Crystal, Space group, Functional, Bulk modulus [GPa], experiment
rhombohedral MnGe(SO₄)₃, #161, r²SCAN+U, 67, -
monoclinic Ca₂CrVO₆, #14, r²SCAN+U, 191, -
CrF5, Pbcm, r²SCAN+U+rVV10, 18, -
tetragonal MgZn₃Se₄, #121, r²SCAN, 61, -
cubic FeRuIrGa, #216, r²SCAN, 249, -
tetragonal Nb₃Al₂, #127, r²SCAN, 166, -
monoclinic La₆ZnAl₃, #11, r²SCAN, 39, -
Cs3NaAu2Sb2, Pm, PBEsol, 14, -
hexagonal Tm₆AgTe₂, #189, PBEsol, 68, -
orthorhombic HfZrSn₂As₂, #46, SevenNet-l3i5 (machine-learned potential), 111, -
triclinic C₁₆H₄F₆P₂Se₂, #2, r²SCAN+D3(BJ), 13, -
Pd3P, Pnma, r²SCAN, 161, -
Hg2MnZnS2Se2, P1, MACE-MPA-0 (machine-learned potential), 47, -
ScZrSi2Sb2, P4mm, PBEsol, 100, -
tetragonal GeTe₂, #122, r²SCAN+rVV10, 16, -
tetragonal NaGa₄, #139, r²SCAN, 52, -
monoclinic Ba₂Cu₂S₃, #12, r²SCAN+rVV10, 50, -
rhombohedral ZnCo₃O₇, #148, r²SCAN+U, 120, -
rhombohedral RaSnF₆, #148, HSE06, 23, -
trigonal In₂Al₄N₃As₃, #156, PET-MAD-S 1.6 (machine-learned potential), 94, -
ilmenite-type MnSnO3, R-3, r²SCAN+U, 159, "MnSnO3 (perovskite, Pnma): bulk modulus = 196 GPa (high-pressure phase, extrapolated to zero pressure, diamond-anvil powder XRD)"
Sr3Ga4, Immm, r²SCAN, 37, -
orthorhombic Ni₂In₂Ga, #71, r²SCAN, 115, -
cubic ScPtCu₄, #216, r²SCAN, 162, -